1. K4Ru(NO2)6 (R-3), (10-14) surface, ending in O over O, K (out of KN), N (out of KN), O and K, from the bulk band edges: hybrid DFT (HSE06) surface electron affinity χ 2.60 eV
2. spinel Ni$_{2}$GeO$_{4}$, (111) face, a half layer of Ni termination above 4 O, from the bulk band edges: r²SCAN+U surface electron affinity χ 2.04 eV
3. ordered Sb$_{2}$Se$_{0.75}$S$_{2.25}$ (P-1, triclinic), (01-1) face, 2 S termination above Se, from the bulk band edges: r²SCAN+rVV10 surface electron affinity χ 4.68 eV
4. ordered Mg$_{0.5}$Cd$_{0.5}$Te$_{0.25}$Se$_{0.75}$ (C2, monoclinic), (30-1) face, Mg$_{2}$Cd$_{2}$TeSe$_{3}$ termination above Mg$_{2}$Cd$_{2}$TeSe$_{3}$, from the bulk band edges: hybrid DFT (HSE06) surface electron affinity χ 4.01 eV
5. ordered In$_{0.5}$GaAl$_{0.5}$Se$_{3}$ (C2/c, monoclinic), (001) face, t$_{film}$ = 9.8 Å: DFT (r2SCAN) surface electron affinity χ 4.69 eV
6. Ba$_{2}$LaSbO$_{6}$ (R-3, rhombohedral), (01-12) face, 2 O termination above LaSb, from the bulk band edges: hybrid DFT (HSE06) surface electron affinity χ 0.05 eV
7. ordered CdSn$_{0.5}$Ge$_{0.5}$P$_{2}$ (I-4, tetragonal), (101) face, a half layer of P termination above Cd, from the bulk band edges: DFT (r2SCAN) surface electron affinity χ 4.41 eV
8. Na$_{2}$CrO$_{4}$·4H$_{2}$O (P2$_{1}$/c, monoclinic), (011) face, H termination above H and Na$_{2}$O$_{3}$, from the bulk band edges: hybrid DFT (HSE06) surface electron affinity χ 3.04 eV
9. Ca$_{2}$ZrS$_{4}$ (Pbam, orthorhombic), (010) face, S termination above Ca, from the bulk band edges: DFT (r2SCAN) surface electron affinity χ 3.45 eV
10. AsP3, Se substituting for As in a sheet, 1 in 12: hybrid DFT (HSE06) (remark: doubtful) electron affinity χ 4.32 eV
11. rossite (CaV$_{2}$O$_{6}$·4H$_{2}$O), (011) face, H termination above H (out of OH), OH$_{2}$ (out of O$_{2}$H$_{2}$), O (out of O$_{2}$H$_{2}$), H, O (out of OH), OH and Ca, from the bulk band edges: DFT (r2SCAN) surface electron affinity χ 2.74 eV
12. Cs2CdGeTe4 (I-42m), (100) surface, 9.0 Å film: hybrid DFT (HSE06) surface electron affinity χ 3.53 eV
13. Ga$_{4}$SnSb$_{2}$Se (I-42m, tetragonal), (101) face, Ga termination above Se, from the bulk band edges: hybrid DFT (HSE06) surface electron affinity χ 3.92 eV
14. AgAsSeO$_{6}$ (P312, trigonal), (10-10) face, AgO$_{2}$ termination above As, from the bulk band edges: hybrid DFT (HSE06) surface electron affinity χ 5.89 eV
15. Ge(SeO$_{3}$)$_{2}$ (P2$_{1}$/c, monoclinic), (010) face, O termination above O, Se, O and Ge, from the bulk band edges: DFT (r2SCAN) surface electron affinity χ 4.82 eV
16. half-Heusler YNiBi (F-43m, cubic), (100) face, a half layer of Ni termination above YBi, from the bulk band edges: hybrid DFT (HSE06) surface electron affinity χ 3.30 eV
17. KHgS (C2/m, monoclinic), (001) face, t$_{film}$ = 21.3 Å: optB88-vdW surface electron affinity χ 2.37 eV
18. Cu$_{2}$CdSnSeS$_{3}$ (Cm, monoclinic), (20-1) face, Cu$_{2}$SeS termination above CdSnS$_{2}$, from the bulk band edges: DFT (r2SCAN) surface electron affinity χ 5.43 eV
19. NaMnF$_{4}$ (P2$_{1}$/c, monoclinic), (010) face, F termination above F, from the bulk band edges: hybrid DFT (HSE06) surface electron affinity χ 4.42 eV
20. Sr$_{2}$SiO$_{4}$ (Fddd, orthorhombic), (011) face, Sr termination above O, from the bulk band edges: hybrid DFT (HSE06) surface electron affinity χ 0.80 eV
21. Y$_{6}$ZrO$_{12}$ (R-3, rhombohedral), (10-11) face, O termination above O and Y, from the bulk band edges: DFT (r2SCAN) surface electron affinity χ 5.47 eV
22. SnInBiTe$_{4}$, sheet, uniaxial strain of +1% parallel to the shortest primitive vector: AM05 (remark: doubtful) electron affinity χ 4.80 eV
23. GdMoO$_{4}$ (I4$_{1}$/amd, tetragonal), (110) face, a half layer of O termination above a half layer of GdMo, a half layer of O and 2 O, from the bulk band edges: r²SCAN+U surface electron affinity χ 4.23 eV
24. AgAuF$_{4}$ (I4/mcm, tetragonal), (100) face, 2 F termination above AgAu, from the bulk band edges: hybrid DFT (HSE06) surface electron affinity χ 5.53 eV